Calculated properties

InRh6Hf5 in Immm by r2SCAN -> wavelength of the reflectance dip 490 nm, reflectivity at the bottom of the spectral dip 37 %
AuPtAgO4 in Imma by r2SCAN -> wavelength of the reflectance dip 590 nm, reflectivity at the bottom of the spectral dip 23 %
InZnNi2 in Fm-3m by r2SCAN -> wavelength of the reflectance dip 460 nm, reflectivity at the bottom of the spectral dip 24 %
Sn3GaPd4Y2 in P-4m2 by r2SCAN -> wavelength of the reflectance dip 400 nm, reflectivity at the bottom of the spectral dip 35 %
In3AgSr in I4mm by r2SCAN -> wavelength of the reflectance dip 540 nm, reflectivity at the bottom of the spectral dip 56 %
ordered Mg1.5Zn4.5Ga in Immm by r2SCAN -> wavelength of the reflectance dip 670 nm, reflectivity at the bottom of the spectral dip 77 %
La3Te2S in C2/m by r2SCAN+rVV10 -> wavelength of the reflectance dip 570 nm, reflectivity at the bottom of the spectral dip 16 %
La4Ir2Cu in C2/m by r2SCAN -> wavelength of the reflectance dip 460 nm, reflectivity at the bottom of the spectral dip 38 %
WNb2Ta3 in Imma by r2SCAN -> wavelength of the reflectance dip 550 nm, reflectivity at the bottom of the spectral dip 46 %
In4Sc in I4/m by r2SCAN -> wavelength of the reflectance dip 610 nm, reflectivity at the bottom of the spectral dip 67 %
Al4Zr3C6 in R-3m by r2SCAN -> wavelength of the reflectance dip 560 nm, reflectivity at the bottom of the spectral dip 26 %
Zn4Pd3MgLa2 in P-4m2 by r2SCAN -> wavelength of the reflectance dip 400 nm, reflectivity at the bottom of the spectral dip 44 %